At the r²SCAN level, V4FeGaC2 (P-6m2, no. 187) shows a principal component of the electric field gradient at the iron site of -8.98 ×10²¹ V/m², a Fe-site field-gradient asymmetry parameter of 0.00, a principal component of the electric field gradient at the gallium site of -12.4 ×10²¹ V/m², a Ga-site field-gradient asymmetry parameter of 0.00, an abs(CQ) for Ga of 51.1 MHz and a highest ν_NQR(Ga) of 25.5 MHz. At the r²SCAN level, Nb4Cr2C3P3 (C2/c, no. 15) shows a principal component of the electric field gradient at the chromium site of -1.23 ×10²¹ V/m², a Cr-site field-gradient asymmetry parameter of 0.19, an abs(CQ) for Cr of 4.47 MHz and a highest ν_NQR(Cr) of 2.25 MHz. At the r²SCAN level, CaLaRhCu (Amm2, no. 38) shows a principal component of the electric field gradient at the calcium site of -1.11 ×10²¹ V/m², a Ca-site field-gradient asymmetry parameter of 0.22, an abs(CQ) for Ca of 1.10 MHz, a highest ν_NQR(Ca) of 0.234 MHz, a principal component of the electric field gradient at the lanthanum site of -3.28 ×10²¹ V/m² and a La-site field-gradient asymmetry parameter of 0.06. At the r²SCAN level, BaMgPt2Sn (I-4m2, no. 119) shows a principal component of the electric field gradient at the barium site of 10.1 ×10²¹ V/m², a Ba-site field-gradient asymmetry parameter of 0.00, an abs(CQ) for Ba of 57.5 MHz, a highest ν_NQR(Ba) of 28.8 MHz, a principal component of the electric field gradient at the magnesium site of 0.69 ×10²¹ V/m² and a Mg-site field-gradient asymmetry parameter of 0.00. According to r²SCAN, TiIrCu (Cmcm, no. 63) has a principal component of the electric field gradient at the titanium site of 2.58 ×10²¹ V/m², a Ti-site field-gradient asymmetry parameter of 0.21, an abs(CQ) for Ti of 15.4 MHz, a highest ν_NQR(Ti) of 3.29 MHz, a principal component of the electric field gradient at the copper site of 4.08 ×10²¹ V/m² and a Cu-site field-gradient asymmetry parameter of 0.03. According to r²SCAN, Tl2BaCeF8 (Pmmm, no. 47) has a principal component of the electric field gradient at the thallium site of 9.32 ×10²¹ V/m², a Tl-site field-gradient asymmetry parameter of 0.33, a principal component of the electric field gradient at the barium site of 6.45 ×10²¹ V/m², a Ba-site field-gradient asymmetry parameter of 0.60, an abs(CQ) for Ba of 36.8 MHz and a highest ν_NQR(Ba) of 19.5 MHz. At the r²SCAN level, rutile-type zirconium dioxide shows a principal component of the electric field gradient at the zirconium site of 6.92 ×10²¹ V/m², a Zr-site field-gradient asymmetry parameter of 0.78, an abs(CQ) for Zr of 29.5 MHz, a highest ν_NQR(Zr) of 8.08 MHz, a principal component of the electric field gradient at the oxygen site of -1.19 ×10²¹ V/m² and an O-site field-gradient asymmetry parameter of 0.51. At the r2SCAN+rVV10 level, MgSb2 (Immm, no. 71) shows a principal component of the electric field gradient at the magnesium site of -1.01 ×10²¹ V/m², a Mg-site field-gradient asymmetry parameter of 0.64, an abs(CQ) for Mg of 4.85 MHz and a highest ν_NQR(Mg) of 1.36 MHz. At the r²SCAN level, L12 TiPd3 shows a principal component of the electric field gradient at the titanium site of 0.00 ×10²¹ V/m². According to r2SCAN+rVV10, HfSnS4 (C2/m, no. 12) has a principal component of the electric field gradient at the hafnium site of 9.03 ×10²¹ V/m², a Hf-site field-gradient asymmetry parameter of 0.23, an abs(CQ) for Hf of 735 MHz, a highest ν_NQR(Hf) of 157 MHz, a principal component of the electric field gradient at the tin site of 4.75 ×10²¹ V/m² and a Sn-site field-gradient asymmetry parameter of 0.10. At the r²SCAN level, NdCuSi (P6_3/mmc, no. 194) shows a principal component of the electric field gradient at the copper site of 8.02 ×10²¹ V/m², a Cu-site field-gradient asymmetry parameter of 0.00, an abs(CQ) for Cu of 42.7 MHz, a highest ν_NQR(Cu) of 21.3 MHz, a principal component of the electric field gradient at the silicon site of -0.30 ×10²¹ V/m² and a Si-site field-gradient asymmetry parameter of 0.00. According to r²SCAN, Ca6PdAg5 (Cmmm) has a principal component of the electric field gradient at the palladium site of -0.42 ×10²¹ V/m², a Pd-site field-gradient asymmetry parameter of 0.67, an abs(CQ) for Pd of 6.77 MHz and a highest ν_NQR(Pd) of 1.89 MHz. According to r2SCAN+rVV10, C6H8N2O3S (P21/c) has a principal component of the electric field gradient at the sulfur site of 2.25 ×10²¹ V/m², a S-site field-gradient asymmetry parameter of 0.77, an abs(CQ) for S of 3.78 MHz and a highest ν_NQR(S) of 2.07 MHz. According to r²SCAN, zinc hexafluorogermanate (P-31c, no. 163) has a principal component of the electric field gradient at the zinc site of -1.38 ×10²¹ V/m², a Zn-site field-gradient asymmetry parameter of 0.00, an abs(CQ) for Zn of 4.06 MHz, a highest ν_NQR(Zn) of 1.22 MHz, a principal component of the electric field gradient at the germanium site of -0.54 ×10²¹ V/m² and a Ge-site field-gradient asymmetry parameter of 0.00. At the r²SCAN level, CaLaSi4 (I-4m2) shows a principal component of the electric field gradient at the calcium site of -0.66 ×10²¹ V/m², a Ca-site field-gradient asymmetry parameter of 0.00, an abs(CQ) for Ca of 0.651 MHz, a highest ν_NQR(Ca) of 0.140 MHz, a principal component of the electric field gradient at the lanthanum site of -1.39 ×10²¹ V/m² and a La-site field-gradient asymmetry parameter of 0.00. According to r²SCAN, Zr2ZnGa2 (Fdd2, no. 43) has a principal component of the electric field gradient at the zirconium site of -2.18 ×10²¹ V/m², a Zr-site field-gradient asymmetry parameter of 0.16, an abs(CQ) for Zr of 9.29 MHz, a highest ν_NQR(Zr) of 2.77 MHz, a principal component of the electric field gradient at the zinc site of 1.97 ×10²¹ V/m² and a Zn-site field-gradient asymmetry parameter of 0.58. According to r²SCAN, ordered Hf0.5Zr0.5NbGe (I4mm, no. 107) has a principal component of the electric field gradient at the hafnium site of -15.6 ×10²¹ V/m², a Hf-site field-gradient asymmetry parameter of 0.00, an abs(CQ) for Hf of 1274 MHz, a highest ν_NQR(Hf) of 273 MHz, a principal component of the electric field gradient at the zirconium site of -5.72 ×10²¹ V/m² and a Zr-site field-gradient asymmetry parameter of 0.00. According to r2SCAN+U+rVV10, KSrMnBr5 (C2/c) has a principal component of the electric field gradient at the potassium site of 1.89 ×10²¹ V/m², a K-site field-gradient asymmetry parameter of 0.28, an abs(CQ) for K of 2.76 MHz, a highest ν_NQR(K) of 1.40 MHz, a principal component of the electric field gradient at the strontium site of -5.21 ×10²¹ V/m² and a Sr-site field-gradient asymmetry parameter of 0.24. According to r2SCAN+rVV10, CsTl2NbO4 (Pmn2_1, no. 31) has a principal component of the electric field gradient at the cesium site of 6.27 ×10²¹ V/m², a Cs-site field-gradient asymmetry parameter of 0.83, an abs(CQ) for Cs of 0.520 MHz, a highest ν_NQR(Cs) of 0.103 MHz, a principal component of the electric field gradient at the thallium site of -7.54 ×10²¹ V/m² and a Tl-site field-gradient asymmetry parameter of 0.31. At the r2SCAN+rVV10 level, Cs2Cu2NpSe4 (C2/m, no. 12) shows a principal component of the electric field gradient at the cesium site of -9.22 ×10²¹ V/m², a Cs-site field-gradient asymmetry parameter of 0.02, an abs(CQ) for Cs of 0.765 MHz, a highest ν_NQR(Cs) of 0.164 MHz, a principal component of the electric field gradient at the copper site of -1.64 ×10²¹ V/m² and a Cu-site field-gradient asymmetry parameter of 0.50. At the r2SCAN+rVV10 level, FrKH2 (R-3m, no. 166) shows a principal component of the electric field gradient at the francium site of -22.2 ×10²¹ V/m², a Fr-site field-gradient asymmetry parameter of 0.00, a principal component of the electric field gradient at the potassium site of 1.41 ×10²¹ V/m², a K-site field-gradient asymmetry parameter of 0.00, an abs(CQ) for K of 2.05 MHz and a highest ν_NQR(K) of 1.02 MHz. At the r²SCAN level, Ca2CuGe6 (Amm2, no. 38) shows a principal component of the electric field gradient at the copper site of -3.16 ×10²¹ V/m², a Cu-site field-gradient asymmetry parameter of 0.09, an abs(CQ) for Cu of 16.8 MHz and a highest ν_NQR(Cu) of 8.40 MHz. According to r²SCAN, (NH4)3Ga2(PO4)3 (C2/c, no. 15) has a principal component of the electric field gradient at the gallium site of -1.93 ×10²¹ V/m², a Ga-site field-gradient asymmetry parameter of 0.85, an abs(CQ) for Ga of 7.98 MHz and a highest ν_NQR(Ga) of 4.44 MHz. At the r²SCAN level, Fe5Rh6Cu (Cmmm, no. 65) shows a principal component of the electric field gradient at the copper site of 0.31 ×10²¹ V/m², a Cu-site field-gradient asymmetry parameter of 0.40, an abs(CQ) for Cu of 1.65 MHz and a highest ν_NQR(Cu) of 0.846 MHz. At the r²SCAN level, V12CoSi3 (Pmmm) shows a principal component of the electric field gradient at the cobalt site of 1.42 ×10²¹ V/m², a Co-site field-gradient asymmetry parameter of 0.48, an abs(CQ) for Co of 14.4 MHz and a highest ν_NQR(Co) of 3.01 MHz. According to r2SCAN+rVV10, BiHfTe (R-3m, no. 166) has a principal component of the electric field gradient at the bismuth site of -62.6 ×10²¹ V/m², a Bi-site field-gradient asymmetry parameter of 0.00, an abs(CQ) for Bi of 639 MHz, a highest ν_NQR(Bi) of 106 MHz, a principal component of the electric field gradient at the hafnium site of -12.0 ×10²¹ V/m² and a Hf-site field-gradient asymmetry parameter of 0.00. According to r²SCAN, BaPtGe (Pnma, no. 62) has a principal component of the electric field gradient at the barium site of -8.43 ×10²¹ V/m², a Ba-site field-gradient asymmetry parameter of 0.66, an abs(CQ) for Ba of 48.1 MHz, a highest ν_NQR(Ba) of 25.8 MHz, a principal component of the electric field gradient at the germanium site of 10.3 ×10²¹ V/m² and a Ge-site field-gradient asymmetry parameter of 0.85. According to r²SCAN, CaCu4Si2 (Cmmm) has a principal component of the electric field gradient at the calcium site of 0.26 ×10²¹ V/m², a Ca-site field-gradient asymmetry parameter of 0.66, an abs(CQ) for Ca of 0.253 MHz, a highest ν_NQR(Ca) of 0.052 MHz, a principal component of the electric field gradient at the silicon site of 2.64 ×10²¹ V/m² and a Si-site field-gradient asymmetry parameter of 0.02. According to r²SCAN, Al4TiO8 (C2/m, no. 12) has a principal component of the electric field gradient at the titanium site of -4.67 ×10²¹ V/m², a Ti-site field-gradient asymmetry parameter of 0.28, an abs(CQ) for Ti of 27.9 MHz and a highest ν_NQR(Ti) of 5.93 MHz. According to r²SCAN, PrMnSi (P4/nmm, no. 129) has a principal component of the electric field gradient at the manganese site of -0.35 ×10²¹ V/m², a Mn-site field-gradient asymmetry parameter of 0.00, an abs(CQ) for Mn of 2.80 MHz, a highest ν_NQR(Mn) of 0.840 MHz, a principal component of the electric field gradient at the silicon site of 1.01 ×10²¹ V/m² and a Si-site field-gradient asymmetry parameter of 0.10. According to r²SCAN, YSc2Ru (Cmcm, no. 63) has a principal component of the electric field gradient at the ruthenium site of 5.08 ×10²¹ V/m², a Ru-site field-gradient asymmetry parameter of 0.44, an abs(CQ) for Ru of 56.5 MHz and a highest ν_NQR(Ru) of 16.4 MHz. According to r²SCAN, Sc2ZrAuN (P4/mmm, no. 123) has a principal component of the electric field gradient at the scandium site of -6.67 ×10²¹ V/m², a Sc-site field-gradient asymmetry parameter of 0.28, an abs(CQ) for Sc of 35.5 MHz, a highest ν_NQR(Sc) of 7.54 MHz, a principal component of the electric field gradient at the zirconium site of -14.1 ×10²¹ V/m² and a Zr-site field-gradient asymmetry parameter of 0.00.